Simulation summary

monoclinic Ca₂NiWO₆ [C2/m, monoclinic] by r²SCAN+U → energy above the convex hull 21 meV per atom, ρ 6.01 g/cm³
tetragonal AgTe₂Se [I4mm, tetragonal] by r²SCAN+rVV10 → formation enthalpy -0.01 eV/atom
MgAg2Sn [P4/mmm] by DFT (r2SCAN) → ε2^inter(3 eV) 12, ε2^inter(5 eV) 2.4
La2Ni2Sb [P4/mbm], 121Sb Mössbauer spectrum by DFT (r2SCAN) → Sb IS vs. InSb 1.22 mm/s, eQV_zz(Sb) 8.58 mm/s, zz component of the Sb electric-field-gradient tensor in its principal axis system -19.6 ×10²¹ V/m², asymmetry parameter η of the Sb EFG tensor 0.00
monoclinic As₂Te₃, (100) surface plane by r²SCAN+rVV10 → specific surface energy 0.21 J m⁻²
rhombohedral BiMg₂MnO₆ [R3, rhombohedral], (21̄1̄3) surface plane, Mg termination above O by DFT (r2SCAN) → WF 5.57 eV
cubic NbRu₂Fe [Fm3̄m, cubic], neutral vacancy on the Ru sublattice, 32-atom cell, from the pure elements by DFT (PBEsol) → formation energy E_f 1.80 eV
rhombohedral Rb₂MnSnI₆ [R3̄, rhombohedral] by r²SCAN+U+rVV10 shifted to the HSE06 gap → refractive index n (λ → ∞) 2.23, electronic part of the relative permittivity (εel) 4.95, n(589 nm) 2.44, long-wavelength birefringence 0.041, birefringence at 589 nm 0.050, lowest photon energy with direct absorption coefficient α_dir ≥ 1 μm⁻¹ 2.67 eV
orthorhombic La₂Au₃Zn₂ [Cmcm, orthorhombic] by DFT (r2SCAN) → zz component of the Zn electric-field-gradient tensor in its principal axis system -4.14 ×10²¹ V/m², asymmetry parameter η of the Zn EFG tensor 0.44, magnitude of e²qQ/h at the Zn site 12.2 MHz, highest Zn NQR frequency 3.53 MHz
InPO4 [Pnma] by DFT (r2SCAN) → energy above the convex hull 6 meV per atom, cohesive energy 5.10 eV/atom, ρ 4.67 g/cm³; vs experimental value: InPO4 (orthorhombic, Cmcm): density 4.91 g/cm³ (calculated from lattice parameters)
Rb2GdYS4 [P-3m1] by hybrid DFT (HSE06) → calculated smallest direct band-gap energy Eg,dir 3.28 eV
Na3WO3F3 [R3] by DFT (r2SCAN) → energy spacing of the two uppermost valence bands 0.09 eV
tetragonal WMnPd₄ [P4/mmm, tetragonal] by PET-OMat-S (machine-learned potential) (remark: not the ground state) → formation enthalpy -0.14 eV/atom
triclinic C₂₀H₁₆N₁₄Ni [P1̄, triclinic] by r²SCAN+rVV10 → zz component of the Ni electric-field-gradient tensor in its principal axis system -1.28 ×10²¹ V/m², asymmetry parameter η of the Ni EFG tensor 0.69, magnitude of e²qQ/h at the Ni site 5.01 MHz, highest Ni NQR frequency 2.70 MHz
rhombohedral KNa₂InCl₆ [R3̄, rhombohedral] by MGGAC → me* 0.95 m0
orthorhombic Ga₃N₂P [Imm2, orthorhombic], (100) surface plane, 8.5 Å film by hybrid DFT (HSE06) → calculated direct band gap 2.572 eV
monoclinic YIn₃S₆ [P2₁/m, monoclinic] by DFT (r2SCAN) → energy above the convex hull 34 meV per atom, cohesive energy 4.05 eV/atom, ρ 4.78 g/cm³; vs experimental value: YIn3S6 (orthorhombic, Pbam): density 4.38 g/cm³ (directly measured density)
Pd4Ag4Au [I4/mmm] by DFT (r2SCAN) → average Pd Bader charge -0.10 e, average Ag Bader charge 0.16 e, average Au Bader charge -0.25 e
monoclinic Cd₆S₂SeTe₃ [Cm, monoclinic] by PET-OMAD-S+D3(BJ) (machine-learned potential) → minimum optical phonon frequency ω_min at the Γ point (imaginary modes negative) 22.68 cm-1
tetragonal CsAuS₂ [P4/mbm, tetragonal] by r²SCAN+rVV10 → hole effective mass in the ab plane 1.3 m0, c-axis hole effective mass 1.1 m0
In5Sn [C2/m] by DFT (r2SCAN) → DOS(EF) 0.44 per eV per atom
rhombohedral ZnIn₆SbO₁₂ [R3̄, rhombohedral] by DFT (r2SCAN) → magnetic moment 0.00 Bohr magnetons per atom
tetragonal La₅Te₄S [I4/mmm, tetragonal] by r²SCAN+rVV10 → Re(ε) at 633 nm 0.47, ε″(633 nm) 3.6
tetragonal HgAl₂SiP₄ [I4̄2m, tetragonal], (102) surface plane by DFT (r2SCAN) → specific surface energy 0.90 J m⁻²
A15 V₃Ir by PBEsol + spin-orbit coupling → maximum phonon energy 44 meV
Ti3Ni4In [P4/mmm] by DFT (r2SCAN) → elastic constant C11 255 GPa, elastic constant C12 112 GPa, elastic constant C13 133 GPa, elastic constant C33 200 GPa, elastic constant C44 53.3 GPa, elastic constant C66 33.6 GPa
alpha-quartz GeO2 [P3121], -1.5% biaxial strain in the (0001) plane by rigid-ion Morse (force field) → E_strained − E_unstrained 0.939 meV per atom, avg. in-plane stress (+ = tension) -0.622 GPa
TlI3 [Pnma] by r²SCAN+rVV10 → energy above the convex hull 0.0 meV per atom, cohesive energy 2.06 eV/atom, ρ 6.16 g/cm³, formation enthalpy with spin-orbit coupling -0.335 eV/atom
monoclinic Ca₃Ge₂P₄ [P2₁/c, monoclinic], O-on-P substitution, site 4e at 0.0 0.56 0.75 by r²SCAN with HSE06 band edges → PL band width W(300 K) for electron capture by the 0 state 0.40 eV
C12H14AgF6N6Sb [C2/c] by r²SCAN+rVV10 → energy above the convex hull 241 meV per atom, cohesive energy 4.61 eV/atom, ρ 2.52 g/cm³, formation enthalpy with spin-orbit coupling -0.480 eV/atom
monoclinic NaDyNiWO₆ [P2₁, monoclinic] by r²SCAN+U → Pugh's ductility index (B/G) 2.10, longitudinal sound velocity vL 5.68 km/s, transverse speed of sound 3.07 km/s, mean acoustic wave velocity 3.42 km/s, Debye temperature θD 454 K, minimum phonon thermal conductivity 1.3 W/m·K
AuBe5-type UNi₅, +3% biaxial strain in the (001) plane by GAM → minimum optical phonon frequency ω_min at the Γ point (imaginary modes negative) 98.55 cm-1